Formula, Space group, Case, measured, Method, Calculated energy gap [eV]
Hf4SnSe5Te5, P3m1, -, -, HSE06, 0.00
Na3BrCl2, P-3m1, -, -, HSE06, 5.53
Ti5Ni3, P4/mmm, -, -, PBEsol, 0.00
Mg4IrAu3, P4/mmm, -, -, r2SCAN, 0.00
Sr3O(CO4), I4/mcm, -, -, r2SCAN, 5.47
FrCuAlF6, Imma, -, -, HSE06, 4.65
TiCr2B4, Immm, -, -, r2SCAN, 0.00
NaCN2H, Pbcm, -, -, HSE06, 5.56
MgNi6In5, Immm, -, -, r2SCAN, 0.00
Na4Sc3MoO8, R-3m, -, -, r2SCAN+U, 2.98
Ca3AlO4F, I4/mcm, -, -, HSE06, 6.44
2H-BaNiO3, P63/mmc, "+2% biaxial strain in the (0001) plane, other dimensions held", -, M06-SX, 3.80
BaCu2S2, P2_1/c, -, BaCu2S2 (phase not stated): band gap 2.3 eV, HSE06, 2.19
CaAuSb, P6_3mc, -, -, HSE06, 0.00
InGa2PAs2, Cm, -, -, LMBJ, 1.32
RbTcF5, C2/c, -, -, HSE06, 3.43